Simulation summary

At the r²SCAN+U level, Sr3LaCo2O8 [Cm] shows a first-neighbor distance r(Co–O) of 1.88 Å, a first-neighbor distance r(La–O) of 2.36 Å and a first-neighbor distance r(Sr–O) of 2.44 Å.

According to r²SCAN, Ba3Pt7Au2 [R-3m] has a N_5d(EF) of Ba in states/(eV·Ba atom) of 0.18, a N_5d(EF) of Pt in states/(eV·Pt atom) of 0.60 and a N_5d(EF) of Au in states/(eV·Au atom) of 0.13.

At the DD-r²SCANH level, YCd2AsO6 [R3] (keeping the YCd2SbO6 lattice) shows a calculated energy band gap of 3.85 eV.

At the r²SCAN level, BaIrZn2Al [P4/mmm] shows a Bader volume averaged over Ba sites of 27.7 Å³, a Bader volume averaged over Ir sites of 34.5 Å³, a Bader volume averaged over Zn sites of 19.8 Å³ and a Bader volume averaged over Al sites of 13.2 Å³.

At the r²SCAN level, CaGe2Br6 [P-31m] shows a magnetic moment per atom of 0.00 μB per atom.

At the r²SCAN level, ordered Ta0.8Nb0.2 [I4/m] shows a bulk modulus of 198 GPa.

At the r²SCAN level, Ti4Mo [I4/m] shows an electron occupation of the 3d subshell per titanium atom of 2.9, a band center ε_3d − EF of occupied Ti states of -1.18 eV, an electron occupation of the 4d subshell per molybdenum atom of 5.6 and a band center ε_4d − EF of occupied Mo states of -1.74 eV.

According to r²SCAN+rVV10, melt-quenched amorphous 68.9HfO2-13Al2O3-18.1TiO2 (mol%) (remark: a learned potential made the glass) has a mass density ρm of 7.569 g/cc, a modulus of elasticity of 161.525 GPa, a cation coordination number (mean) of 6.000, an average bond distance of 2.034 Å and a formation energy of -3.555 eV per atom.

At the r²SCAN+rVV10 level, CeSe4Cl6 [P-1] shows a ΔE_hull of 30 meV atom⁻¹, a crystal binding energy relative to isolated atoms of 3.25 eV per atom and a mass per unit volume of 3.45 g/cc.

At the r²SCAN+rVV10 level, theta-Al2O3 shows a calculated energy band gap of 5.51 eV. Experiment gives it a band gap of 7.4 eV (θ).

At the r²SCAN+rVV10 level, monolayer WSe2 contacted by Ca2N shows an unrelaxed work of adhesion of 1.38 J m⁻², an interfacial separation d_int of 2.69 Å, a WF of the contact of 3.58 eV and a shift of the vacuum level caused by the 2D overlayer of 0.650 eV.

At the PBEsol level, Al3BP3Sb [P3m1] (at 6 GPa) shows a calculated energy band gap of 0.00 eV.